Simulation summary

crystal  symmetry  method  remark  result
MnFeGa$_{2}$F$_{10}$  C2/m, #12  PBE  -  conventional cell volume 377.5 Å³; number of formula units Z 2
TaGe  P6$_{3}$/mmc, #194  PBEsol  -  volume of the unit cell 85.80 Å³; number of atoms in the cell 4; volume per atom 21.45 Å³
Ag$_{2}$SnS$_{2}$Te  Imm2, #44  PBEsol  -  unit cell volume (12 atoms) 313.9 Å³
C$_{9}$H$_{10}$ClN$_{3}$O$_{5}$Ru  P-1, #2  r2SCAN+rVV10  -  conventional cell volume 618.9 Å³; number of formula units Z 2; volume per atom 10.67 Å³
Ru$_{2}$WO$_{6}$  P-42$_{1}$m, #113  r2SCAN  -  volume of the conventional unit cell (Z = 2) 193.7 Å³
Ba$_{8}$Pt$_{3}$Cu  R-3m, #166  r2SCAN+rVV10  -  conventional cell volume (hexagonal axes) 1620 Å³; number of formula units Z 3
Ra2LaOsO6  Fm-3m  r2SCAN  not the ground state  unit-cell volume 652.8 Å³; number of atoms in the cell 40
Cd$_{2}$Sn$_{2}$HgTe$_{5}$  P1, #1  r2SCAN  -  unit-cell volume (10 atoms) 296.2 Å³